crystal, space group, functional, result
Sn5SSe2Te2, Imm2, PET-OMat-S (machine-learned potential), volume of the conventional unit cell 591.4 Å³; number of formula units Z 2
trigonal Zn3PbSe3Te, No. 156, PET-OMat-S (machine-learned potential), conventional cell volume (8 atoms) 225.1 Å³; volume per atom 28.14 Å³
rhombohedral AgY4Li3Se2S6, No. 166, r²SCAN, "volume of the unit cell (hexagonal axes, 48 atoms) 1029 Å³; volume per atom 21.43 Å³"
cubic Cd3ZnS4, No. 215, vdW-DF, volume of the unit cell 207.8 Å³; number of formula units Z 1
tetragonal In3CuP2S2, No. 115, r²SCAN, volume of the conventional unit cell (Z = 1) 187.7 Å³; volume per atom 23.46 Å³
rhombohedral Zn2CdMg2Te5, No. 160, r²SCAN, cell volume V (hexagonal axes) 958.4 Å³; number of formula units Z 3
orthorhombic Ag2Pd5Si3, No. 36, r²SCAN, cell volume (40 atoms) 604.0 Å³
La3Y2Ta2O12, Cm, HSE06, unit cell volume 554.5 Å³; number of formula units Z 2